Calculated properties

Cd2P3Cl in C2/c (at 600 K) was studied in r²SCAN, where its wavenumber below which modes carry 50% of the heat in a polycrystal with 100 nm grains equals 41 cm^-1 and its wavenumber below which modes carry 90% of the heat in a polycrystal with 100 nm grains equals 231 cm^-1.
Within r²SCAN+rVV10, ZnTmCsTe3 in Cmcm, no. 63 (at a temperature of 300 K) is found to have a wavenumber below which modes carry 50% of the heat in a polycrystal with 100 nm grains of 37 cm^-1 and a wavenumber below which modes carry 90% of the heat in a polycrystal with 100 nm grains of 85 cm^-1.